## SnGeSb₂Te₅ [Cm]
PET-OMat-S (machine-learned potential) results
volume of the conventional unit cell: 603.3 Å³
number of formula units Z: 2

## alpha-CdSO4 [Pmn21]
PBEsol results
volume of the conventional unit cell (12 atoms): 147.2 Å³

## TaNb₂C₃ [Immm]
PBE results
volume of the conventional unit cell (12 atoms): 136.5 Å³
volume per atom: 11.37 Å³

## GaLuO₃ [Imm2]
PBEsol results
volume of the conventional unit cell (Z = 4): 219.7 Å³

## calcium molybdenum oxide (CaMoO₄) [I4₁/a]
PET-OMat-S (machine-learned potential) results
volume of the conventional unit cell: 322.6 Å³
number of formula units Z: 4

## MoSe2 [P42/mnm]
r2SCAN results
volume of the conventional unit cell: 128.7 Å³
number of formula units Z: 2

## Tl₄SSe [C2/m]
PBEsol results
volume of the conventional unit cell (12 atoms): 360.3 Å³

## Sc5Ru [C2/m]
HSE06 results
volume of the conventional unit cell: 268.3 Å³
number of atoms in the cell: 12